Calculated properties

RhCo2Ni (P4mm), (110) surface, 5.4 Å film / PBEsol+DMFT / electronic heat capacity coefficient γ: 128.72 mJ/(mol K²)
Rh4YGe2 (P4_2/mnm) / PBEsol+DMFT / electronic heat capacity coefficient γ: 10.766 mJ/(mol K²)
AgPd2Sb (P4/mmm) / PBEsol+DMFT / electronic heat capacity coefficient γ: 2.952 mJ/(mol K²)
C15 Co2Ta (Fd-3m) / PBEsol+DMFT / electronic heat capacity coefficient γ: 19.494 mJ/(mol K²)
Sr2WTiO6 (C2/m) / PBEsol+DMFT / electronic heat capacity coefficient γ: 8.28 mJ/(mol K²)
Pd3CuSr2P4 (P-4m2), -1.5% (001) biaxial strain / PBEsol+DMFT / electronic heat capacity coefficient γ: 8.36 mJ/(mol K²)
Ni4Cu3Co (P4/mmm) / PBEsol+DMFT / electronic heat capacity coefficient γ: 96.16 mJ/(mol K²)
Zn3TiSc2(110) surface (P4/mmm), 4.6 Å thick film / PBEsol+DMFT / electronic heat capacity coefficient γ: 29.328 mJ/(mol K²)
Ti3O (R32) / PBEsol+DMFT / electronic heat capacity coefficient γ: 5.804 mJ/(mol K²)
A15 Nb3Si (Pm-3n), +0.8% uniaxial strain along [001] / PBEsol+DMFT / electronic heat capacity coefficient γ: 13.732 mJ/(mol K²) [experiment: unstrained Nb3Si (A15, Pm-3n): Sommerfeld coefficient 24 mJ/(mol K²)]
ScTi2N3 (P-3m1), on the lattice of ScHf2N3 / PBEsol+DMFT / electronic heat capacity coefficient γ: 7.080 mJ/(mol K²)
Al2Cr3ZrC2 (P3m1) / PBEsol+DMFT / electronic heat capacity coefficient γ: 15.688 mJ/(mol K²)
GaCo3Mg2(10-10) surface (P6_3/mmc), 4.2 Å thick film / PBEsol+DMFT / electronic heat capacity coefficient γ: 83.28 mJ/(mol K²)
corundum-type divanadium trioxide (V2O3) (R-3c), at 6 GPa / PBEsol+DMFT / electronic heat capacity coefficient γ: 68.65 mJ/(mol K²)
NiMnHf2 (Immm) / PBEsol+DMFT / electronic heat capacity coefficient γ: 10.700 mJ/(mol K²)
Ir3Co (I4/mmm) / PBEsol+DMFT / electronic heat capacity coefficient γ: 15.464 mJ/(mol K²)
Ni3In2Se2 (R-3m), -0.75% biaxial strain in the (11-20) plane / PBEsol+DMFT / electronic heat capacity coefficient γ: 10.381 mJ/(mol K²)
Cr8Ni (C2/m) / PBEsol+DMFT / electronic heat capacity coefficient γ: 34.641 mJ/(mol K²)
FeGe2 (I4/mcm), at 6 GPa / PBEsol+DMFT / electronic heat capacity coefficient γ: 27.399 mJ/(mol K²)
Pt7V5 (C2/m) / PBEsol+DMFT / electronic heat capacity coefficient γ: 35.40 mJ/(mol K²)
V2Te (P4/nmm), on the lattice of Ta2Te / PBEsol+DMFT / electronic heat capacity coefficient γ: 11.904 mJ/(mol K²)
Rh6Ru2Cr (C2/m), +1.2% (001) biaxial strain / PBEsol+DMFT / electronic heat capacity coefficient γ: 30.573 mJ/(mol K²)
Al4FeMn (P4/mmm) / PBEsol+DMFT / electronic heat capacity coefficient γ: 32.772 mJ/(mol K²)
Fe2VCSn (P4/mmm) / PBEsol+DMFT (remark: not the ground state) / electronic heat capacity coefficient γ: 94.85 mJ/(mol K²)
Cr2O (Pbcn), in the Cr2N lattice / PBEsol+DMFT / electronic heat capacity coefficient γ: 14.676 mJ/(mol K²)
TaTiZr4N6 (Amm2) / PBEsol+DMFT / electronic heat capacity coefficient γ: 9.94 mJ/(mol K²)
ZrRu2In (Cmmm) / PBEsol+DMFT / electronic heat capacity coefficient γ: 6.604 mJ/(mol K²)
NiCoMo (P3m1) / PBEsol+DMFT / electronic heat capacity coefficient γ: 18.069 mJ/(mol K²)
In3Ti2Hf (P-3m1) / PBEsol+DMFT / electronic heat capacity coefficient γ: 16.140 mJ/(mol K²)
SrNi2Si2N (I4/mmm), +3% uniaxial strain along [100] / PBEsol+DMFT / electronic heat capacity coefficient γ: 5.394 mJ/(mol K²)
RuCrZrTi (P4mm) / PBEsol+DMFT / electronic heat capacity coefficient γ: 22.140 mJ/(mol K²)
Co4Ga3Pb (R-3m) / PBEsol+DMFT / electronic heat capacity coefficient γ: 17.912 mJ/(mol K²)